Computed values

| Crystal | Symmetry | Functional | Result |
|---|---|---|---|
| GaPd5Mg | No. 123 | r2SCAN meta-GGA | convex hull distance ΔE_hull 76 meV/atom; crystal binding energy relative to isolated atoms 4.06 eV per atom; total density of states (TDOS) at EF 0.43 per eV per atom; bare Sommerfeld coefficient 7.14 mJ/(mol K²); theoretical density 9.41 g/cm3 |
| RhRuTi2 | No. 123 | r2SCAN meta-GGA | convex hull distance ΔE_hull 15 meV/atom; crystal binding energy relative to isolated atoms 6.09 eV per atom; total density of states (TDOS) at EF 0.77 per eV per atom; bare Sommerfeld coefficient 7.24 mJ/(mol K²); theoretical density 8.55 g/cm3 |
| PdAsO4 | No. 8 | r2SCAN meta-GGA | convex hull distance ΔE_hull 90 meV/atom; crystal binding energy relative to isolated atoms 3.90 eV per atom; total density of states (TDOS) at EF 0.05 per eV per atom; bare Sommerfeld coefficient 0.66 mJ/(mol K²); theoretical density 6.17 g/cm3 |
| Sc4MgCu3 | Pmmm | r2SCAN meta-GGA | convex hull distance ΔE_hull 55 meV/atom; crystal binding energy relative to isolated atoms 3.85 eV per atom; total density of states (TDOS) at EF 0.73 per eV per atom; bare Sommerfeld coefficient 13.84 mJ/(mol K²); theoretical density 4.48 g/cm3 |
| Al4CuIrSc2 | No. 38 | r2SCAN meta-GGA | convex hull distance ΔE_hull 17 meV/atom; crystal binding energy relative to isolated atoms 4.90 eV per atom; total density of states (TDOS) at EF 0.38 per eV per atom; bare Sommerfeld coefficient 7.20 mJ/(mol K²); theoretical density 5.64 g/cm3; formation enthalpy with spin-orbit coupling -0.720 eV per atom |
| V6PtGa5 | Immm | r2SCAN meta-GGA | convex hull distance ΔE_hull 0.0 meV/atom; crystal binding energy relative to isolated atoms 4.42 eV per atom; total density of states (TDOS) at EF 0.35 per eV per atom; bare Sommerfeld coefficient 9.8 mJ/(mol K²); theoretical density 8.22 g/cm3; formation enthalpy with spin-orbit coupling -0.422 eV per atom |
| InAg4Sc | No. 216 | r2SCAN meta-GGA | convex hull distance ΔE_hull 88 meV/atom; crystal binding energy relative to isolated atoms 3.12 eV per atom; total density of states (TDOS) at EF 0.11 per eV per atom; bare Sommerfeld coefficient 1.56 mJ/(mol K²); theoretical density 8.54 g/cm3 |
| AgPdBrF2 | Cmcm | r2SCAN meta-GGA | convex hull distance ΔE_hull 48 meV/atom; crystal binding energy relative to isolated atoms 2.99 eV per atom; total density of states (TDOS) at EF 0.23 per eV per atom; bare Sommerfeld coefficient 2.75 mJ/(mol K²); theoretical density 6.63 g/cm3 |
| PdAgSe4 | No. 10 | r2SCAN meta-GGA | convex hull distance ΔE_hull 52 meV/atom; crystal binding energy relative to isolated atoms 3.00 eV per atom; total density of states (TDOS) at EF 0.43 per eV per atom; bare Sommerfeld coefficient 6.12 mJ/(mol K²); theoretical density 6.59 g/cm3 |
| PdMnHf2 | No. 123 | r2SCAN meta-GGA | convex hull distance ΔE_hull 49 meV/atom; crystal binding energy relative to isolated atoms 5.40 eV per atom; total density of states (TDOS) at EF 0.53 per eV per atom; bare Sommerfeld coefficient 5.04 mJ/(mol K²); theoretical density 12.85 g/cm3; formation enthalpy with spin-orbit coupling -0.394 eV per atom |
| Al3Ga4Zn4 | No. 2 | r2SCAN meta-GGA | convex hull distance ΔE_hull 78 meV/atom; crystal binding energy relative to isolated atoms 2.47 eV per atom; total density of states (TDOS) at EF 0.32 per eV per atom; bare Sommerfeld coefficient 8.5 mJ/(mol K²); theoretical density 5.68 g/cm3 |
| Pd2AgS4 | No. 227 | r2SCAN meta-GGA | convex hull distance ΔE_hull 67 meV/atom; crystal binding energy relative to isolated atoms 3.52 eV per atom; total density of states (TDOS) at EF 0.69 per eV per atom; bare Sommerfeld coefficient 11.41 mJ/(mol K²); theoretical density 5.53 g/cm3 |